[HSE06 + spin-orbit coupling] Ba2ZnBiAs (P21/m), electrons: Seebeck coefficient at 300 K (doping 1e+18 per cm³) = -560 μV/K, Seebeck coefficient at 300 K (doping 1e+19 per cm³) = -364 μV/K, Seebeck coefficient at 300 K (doping 1e+20 per cm³) = -181 μV/K, Seebeck coefficient at 300 K (doping 1e+21 per cm³) = -52 μV/K
[strained cells' levels (r2SCAN, without spin-orbit coupling)] Cu2CdSiSe4 (Pmn21): holes' deformation potential = 1.7 eV
[r²SCAN] YH2 on ZnO(000-1): interface energy = -5.22 J/m²
[r2SCAN+rVV10 with HSE06 band edges] R-3m Al4C3(0001) on Fm-3m ThO2(111): valence offset (film less substrate) = 2.74 eV, conduction offset (film less substrate) = -1.15 eV
[r2SCAN+rVV10] melt-quenched amorphous (TiO2)0.883(Al2O3)0.117 (remark: a learned potential made the glass; this method failed its lab check; its conductivities tend to be low): Allen-Feldman thermal conductivity (100 K) = 0.536 W/(m K), Allen-Feldman thermal conductivity (150 K) = 0.806 W/(m K), Allen-Feldman thermal conductivity (200 K) = 1.00 W/(m K), Allen-Feldman thermal conductivity (250 K) = 1.15 W/(m K), Allen-Feldman thermal conductivity (400 K) = 1.38 W/(m K), Allen-Feldman thermal conductivity (500 K) = 1.46 W/(m K)
[AM05] La2AgIn3 (P3m1), at 3 GPa: calculated band gap = 0.00 eV
[r²SCAN] tetragonal Ni9GaSb2 (P4/mmm): mean Bader charge (Ni) = -0.13 e, mean Bader charge (Ga) = 0.43 e, mean Bader charge (Sb) = 0.36 e
[HSE] rhombohedral Sr3LuBi3 (R3c): calculated band gap = 0.93 eV